compound  symmetry  system  measured  method  result
Bi₃TeO₉B (10-10)  P6₃  top layer 2 O, then O, from the bulk band edges  -  r²SCAN  surface ionization potential (IP) 6.9 eV
ordered MgSe₀.₂S₀.₈  I4/mmm  Hᵢ defect, in the growth that favours it most  -  r2SCAN with HSE06 band edges  E_form at the VBM (q = +1) 0.19 eV; E_form at the VBM (q = -1) 5.66 eV
Ag₂SiSe₃  P2₁/c  -2.4% uniaxial strain along [010]  -  HSE  calculated E_gap 1.7 eV
ZnBeTe2  Pmn21  Zn on Te's site, site 2a at 0 0.1 0.38  -  r2SCAN+rVV10 with HSE06 band edges  photoluminescence linewidth at 300 K for recombination of a conduction-band electron with the defect in charge state 0 0.29 eV
TcHgTl₂Cl₈  P-1  -  -  r2SCAN+rVV10 shifted to the HSE06 gap  energy at which direct absorption first reaches 1 per micrometre 2.85 eV; calculated onset–gap separation (E_onset − E_gap) 0.07 eV; energy at which direct absorption first reaches 10 per micrometre 2.96 eV; 589 nm absorption coefficient due to k-conserving transitions 0.00 per μm; ideal solar cell efficiency for a 0.5 μm thick absorber with direct absorption only 6.3 %
ErRh3B  Pm-3m  -  -  r²SCAN  ratio of absorption cross-section to particle volume for a small sphere suspended in water at wavelengths of 400 to 700 nm 10 μm²/μm³; ratio of absorption cross-section to particle volume for a small sphere suspended in water at wavelengths of 700 to 1350 nm 3.5 μm²/μm³
MnMg₂F₆  P4₂/mnm  -  -  r2SCAN+rVV10  K0 105 GPa
As2O3  P1  -  As2O3 (phase not stated): density 3860 kg/m³ (293 K); As2O3 (arsenolite, Fd-3m): cohesive energy 4.1007 eV per atom (0 K)  r²SCAN  density 3.89 g/cc; cohesive energy (E_coh) 4.11 eV/atom